Calculated properties

Within PET-OMAD-S (machine-learned potential), Pb7S3Se4 (R3m) is found to have a cell volume V (hexagonal axes) of 1144 Å³ and a number of formula units Z of 3. Within MACE-MPA-0 (machine-learned potential), NbCrC2 (P-6m2) is found to have a volume of the unit cell (Z = 1) of 39.90 Å³. Within r2SCAN, Be2PtB2 (Pmmn) is found to have a conventional cell volume of 88.80 Å³ and a number of formula units Z of 2. Within MACE-MPA-0 (machine-learned potential), Al2Li2Se3S (Pm) is found to have a conventional cell volume of 182.9 Å³ and a number of formula units Z of 1.